Simulation summary

* strontium zirconium selenide (SrZrSe3) (Pnma, no. 62): r²SCAN and r²SCAN+rVV10 highest polar longitudinal frequency 276 cm-1
* La2MgO2Se2 (P-4m2): DFT-r2SCAN shear modulus 37.6 GPa, Young's modulus 95.3 GPa, Poisson ratio 0.27, density 5.34 g/cm³, hydrostatic bulk modulus 67.4 GPa, universal anisotropy index 0.30
* AgCu (P21/m, no. 11): DFT-r2SCAN density of states within about 0.2 eV of the Fermi level 0.286 states/eV per atom, mean Fermi velocity 10.56 10⁵ m/s, shear modulus (Hill average) 24.15 GPa, Young's modulus (Hill average) 68.08 GPa, Poisson's ratio (Hill average) 0.409, longitudinal speed of sound in a polycrystal 3.993 km/s
* aluminum phosphide (110) on a Ca3SiO (100) substrate: r²SCAN+rVV10 work of separation 1.11 J/m², shortest distance across 2.33 Å, interface dipole 2.58 eV
* AlCa2F8(100) surface (C2/m, no. 12), 8.8 Å slab: mBEEF work function 8.25 eV
* Pd2Sr3 (P4/mbm, no. 127): DFT-r2SCAN field gradient Vzz (Pd) -7.19 ×10²¹ V/m², field gradient's asymmetry (Pd) 0.44, quadrupole coupling size (Pd) 115 MHz, highest NQR line (Pd) 33.2 MHz
* Ga2CuNi (Pnma, no. 62): DFT-r2SCAN quadrupole coupling size (Cu) 11.4 MHz, highest NQR line (Cu) 6.26 MHz
* Ge13Si (R3, no. 146), P_Ge defect (site 1 of 5), 7.69% P doping: BEEF-vdW computed gap between filled and empty levels 0.000 eV
* Y5PtTe4 (I4/mmm): r²SCAN+rVV10 mean interband ε2 from 800 to 2500 nm 18
* sodium hexathiohypodiphosphate (Na4P2S6) (C2/m, no. 12), n-type conduction: HSE06 + spin-orbit coupling highest power factor over relaxation time (300 K) 5.2 ×10¹⁰ W/(m K² s), highest power factor over relaxation time (600 K) 15 ×10¹⁰ W/(m K² s), highest power factor over relaxation time (900 K) 23 ×10¹⁰ W/(m K² s)
* gallium niobate (GaNbO4) (C2/m, no. 12): DFT-r2SCAN energy above hull 0.0 meV/atom, cohesive energy 6.00 eV/atom, density 5.04 g/cm³
* CuNa2Sb2 (C2/m, no. 12): r²SCAN+rVV10 absorption of a small sphere in water (400 to 700 nm) 13 μm²/μm³, absorption of a small sphere in water (700 to 1350 nm) 9.5 μm²/μm³
* Mn5Si (Cmmm, no. 65): DFT-r2SCAN (remark: doubtful: it includes the strain energy of another functional's geometry) formation energy 0.06 eV/atom
* Cs15Bi(PO4)4Se4 (P1), (010) surface: DFT-r2SCAN surface energy 0.21 J/m2
* SnMn2MgO6 (R3, no. 146): DFT-r2SCAN density 5.40 g/cm³, energy above competing phases 55 meV/atom, cohesive energy 5.00 eV/atom
* La2Ga2Sn (Cmcm), 119Sn Mössbauer spectrum: DFT-r2SCAN isomer shift against CaSnO3 or SnO2 (Sn) 1.86 mm/s, quadrupole splitting (Sn) 0.94 mm/s, field gradient Vzz (Sn) -10.9 ×10²¹ V/m², field gradient's asymmetry (Sn) 0.50
* KBr3 (P-1), (010) surface, 12.3 Å film: DFT-HSE06 surface electron affinity 4.65 eV
* ZrP2O6F2 (P-3m1, no. 164), 2D sheet, 1 layer thick: r²SCAN+D3(BJ)-ATM cleavage energy 0.23 J/m2
* RhPd6Au (P4/mmm): r²SCAN + spin-orbit coupling magnetic anisotropy constant 0.98 MJ/m³, magnetic anisotropy energy 0.75 meV per magnetic atom, magnetic anisotropy field 6.7 T, magnetic hardness parameter 3.02, bound on the energy product 27 kJ/m³, spin magnetisation 0.37 T
* Zn3AuLa2Ge4 (P-4m2, no. 115): DFT-r2SCAN plasma frequency 4.52 eV, rms Fermi velocity 9.12 ×10⁵ m/s, resistivity times mean free path 24.5 ×10⁻¹⁶ Ω m², lowest plasma frequency 1.79 eV, highest plasma frequency 5.39 eV, resistivity times mean free path along best axis 18.0 ×10⁻¹⁶ Ω m²
* GaCoFeHf (F-43m, no. 216): DFT-r2SCAN (remark: without LO-TO splitting) highest zone-center phonon frequency 260 cm-1
* TiLuO3 (Pnma, no. 62): DFT-HSE06 computed band gap 2.26 eV
* HgMgGe (Pnma, no. 62): r²SCAN+rVV10 formation energy 0.04 eV/atom
* In4AlP3As2 (I-4m2): DFT-r2SCAN formation energy -0.42 eV/atom
* potassium (110) on a rhombohedral molybdenum disulfide (0001) substrate: r²SCAN+rVV10 (remark: this method failed a lab check: work of separation) work of separation 0.68 J/m²
* 2H-CuYO2 (P63/mmc, no. 194), C_O defect, in the growth regime where the defect forms most readily: r²SCAN with HSE06 band edges (remark: further charges may be stable) formation energy with Fermi level at valence band top (charge 0) 8.48 eV, formation energy with Fermi level at valence band top (charge -1) 10.69 eV, formation energy with Fermi level at valence band top (charge -2) 13.63 eV
* In3Dy2NdSe6 (C2/m, no. 12): r²SCAN+rVV10 mean electron effective mass 0.68 m_e
* Fd-3m Mg2GeO4(110) on Fm-3m Rb2Te(110), fit 2: r²SCAN+rVV10 with HSE06 band edges valence offset (film less substrate) -2.76 eV, conduction offset (film less substrate) -0.0356 eV
* AlZr2Hf (P4/mmm, no. 123): MS2 (remark: doubtful) mean Fermi velocity 2.811 10⁵ m/s
* Bi2VY6 (P-62m, no. 189): r²SCAN+rVV10 site moments (V) 2.66 μB
* C7H6N2O3 (P21/c, no. 14): r²SCAN+rVV10 shifted to the HSE06 gap refractive index at 589 nm (nearly perpendicular to the bc plane) 1.60, refractive index at 589 nm (along b) 2.05, refractive index at 589 nm (at 8° from c) 2.21
* AlCoPtTi (F-43m, no. 216): PET-OMat-S (machine-learned potential) (remark: not the ground state) lowest optical phonon at the zone centre (negative if imaginary) 140.6 cm⁻¹